Computed values

DFT (r2SCAN) gives orthorhombic La3PtN (space group Pnma) a hyperbolic bandwidth of 0.00 eV and a mean imaginary part of the interband dielectric function from 800 to 2500 nm of 30. DFT (r2SCAN) predicts that CaY2Cu6 (space group P6/mmm) has a hyperbolic bandwidth of 0.00 eV and a mean imaginary part of the interband dielectric function from 800 to 2500 nm of 37. DFT (r2SCAN) predicts that hexagonal TmHg3 (space group P63/mmc) has a hyperbolic bandwidth of 0.00 eV and a mean imaginary part of the interband dielectric function from 800 to 2500 nm of 50. DFT (r2SCAN) gives hexagonal Sc4GaSnN2 (space group P-6m2) a hyperbolic bandwidth of 0.00 eV and a mean imaginary part of the interband dielectric function from 800 to 2500 nm of 28.